We ran r2SCAN on La4GeCBi (space group Cmcm) and found that its formation energy from the elements is -0.72 eV atom⁻¹.
When Ir2Te3 (space group Pbcn) is calculated with r2SCAN, the mean atoms-in-molecules (AIM) basin volume for Ir is 20.5 Å3 and the mean atoms-in-molecules (AIM) basin volume for Te is 23.8 Å3.
When La2OS2(010) (space group Cmc2_1) (film thickness 22.9 Å) is calculated with HISS+SOC, the surface ionization potential (IP) is 5.58 eV.
When Co2Ta9S6 (space group P-62m) is calculated with r2SCAN, the unsigned on-site spin magnetic moment (Co, w/ SOC) is 0.75 Bohr magnetons.
We ran r2SCAN on MnPt5 (space group Cmmm) (remark: without LO-TO splitting) and found that its maximum zone-center phonon frequency (no LO-TO splitting) is 215 cm^-1.
When Li2CeCoH8 (space group P-3m1) is calculated with r2SCAN, the electric field gradient (EFG) V_zz at lithium nuclei is 0.033 ×10²¹ V/m², the Li quadrupolar asymmetry parameter η_Q is 0.00, the modulus of the lithium nuclear quadrupole coupling e²Qq/h is 0.032 MHz, the max. NQR freq. (Li) is 0.016 MHz, the electric field gradient (EFG) V_zz at cobalt nuclei is 2.14 ×10²¹ V/m² and the Co quadrupolar asymmetry parameter η_Q is 0.00.
When kyawthuite (BiSbO4) is calculated with r2SCAN, the elastic constant C11 is 275 GPa, the elastic constant C12 is 67.8 GPa, the elastic constant C13 is 64.0 GPa, the elastic constant C22 is 193 GPa, the elastic constant C23 is 71.1 GPa and the elastic constant C33 is 155 GPa.
When SrZnAsH (space group P3m1) is calculated with LDA, the lowest zone-centre optic mode frequency (negative when imaginary) is 125.9 cm^-1.
When CsTbCdSe3 (space group Cmcm) is calculated with B3LYP, the formation energy from the elements is -1.59 eV atom⁻¹.
When NaGeSb (space group P3m1) is calculated with SCAN, the calculated E_gap is 0.18 eV.
When Cu6TaVTe8 (space group P-4m2) is calculated with r²SCAN+rVV10 and r²SCAN (remark: signs depend on the cell's orientation), the piezoelectric stress coefficient e15 is -0.11 C/m2 and the piezoelectric stress coefficient e31 is -0.11 C/m2.
We ran r²SCAN+rVV10 on C6H7BrN2O3Pb (space group P2_1/c) and found that its number of 4p electrons per bromine atom in filled states is 5.5 and its band center ε_4p − E_VBM of occupied Br states is -1.37 eV.